First-principles data

We ran r²SCAN on hexagonal B1 Ge2 Hf6 [#189] and found that its energy above hull is 24 meV/atom, its cohesive energy is 6.42 eV/atom, its states at Fermi level is 0.41 per eV per atom, its unenhanced Sommerfeld coefficient is 8.64 mJ/(mol K²), its density is 12.44 g/cm³ and its formation energy with spin-orbit coupling is -0.635 eV/atom.
When V13Pd3 [Amm2] is calculated with r²SCAN, the energy above hull is 8 meV/atom, the cohesive energy is 4.69 eV/atom, the states at Fermi level is 0.82 per eV per atom, the unenhanced Sommerfeld coefficient is 30.9 mJ/(mol K²) and the density is 7.51 g/cm³.
We ran r²SCAN on Rb2Gd4Cu4S9 [C2/m] and found that its vibrational entropy (50 K) is 87 J/(mol K), its vibrational entropy (100 K) is 249 J/(mol K), its vibrational entropy (200 K) is 502 J/(mol K), its vibrational entropy (298 K) is 673 J/(mol K), its vibrational entropy (600 K) is 994 J/(mol K) and its vibrational entropy (1000 K) is 1233 J/(mol K).
When TiNb2Te6 [P-31m] is calculated with a learned potential, harmonic, on a structure that the potential relaxed and DFT didn't, the ratio of the lowest phonon gap's upper edge to its lower (1 if there is no gap) by a learned potential is 1.12, the zero-point energy by a learned potential is 24.3 meV per atom and the vibrational entropy at 298 K by a learned potential is 360.9 J/(mol K).
We ran r²SCAN on monoclinic La2 O4 [#12] and found that its vibrational entropy (50 K) is 9.6 J/(mol K), its vibrational entropy (100 K) is 37.8 J/(mol K), its vibrational entropy (200 K) is 98.4 J/(mol K), its vibrational entropy (298 K) is 145.2 J/(mol K), its vibrational entropy (600 K) is 239.4 J/(mol K) and its vibrational entropy (1000 K) is 313.8 J/(mol K).
When cubic Hf1 Ni3 [#221] (element: Ni) is calculated with r2SCAN, harmonic, at constant volume, the harmonic heat capacity at 298 K by r2SCAN is 93.2 J/(mol K).
We ran PBEsol on t-zirconium oxide (ZrO2) and found that its lowest optical phonon at the zone centre (negative if imaginary) is 117.5 cm⁻¹, its mean linear thermal expansion coefficient at 300 K is 10.29 10⁻⁶/K, its thermal expansion coefficient across the c axis at 300 K is 8.940 10⁻⁶/K, its thermal expansion coefficient along the c axis at 300 K is 13.00 10⁻⁶/K, its mean Grüneisen parameter at 300 K is 2.017 and its heat capacity at constant pressure at 300 K is 57.96 J/(mol K). Measurements on it find a linear thermal expansion coefficient of 10 10⁻⁶/K (tetragonal, ceramic, yttria-stabilised (Y-TZP)), a linear thermal expansion coefficient of 10.5 10⁻⁶/K (tetragonal, 273 to 1273 K), a linear thermal expansion coefficient of 11.4 10⁻⁶/K (tetragonal, along c, yttria-stabilised) and a heat capacity of 51.6 J/(mol K) (tetragonal, ceramic, 298 K).
When hexagonal Ca1 Rh2 Si1 [#194] is calculated with r2SCAN, harmonic, the ratio of the lowest phonon gap's upper edge to its lower (1 if there is no gap) by r2SCAN is 1.15, the zero-point energy by r2SCAN is 35.0 meV per atom and the vibrational entropy at 298 K by r2SCAN is 126.0 J/(mol K).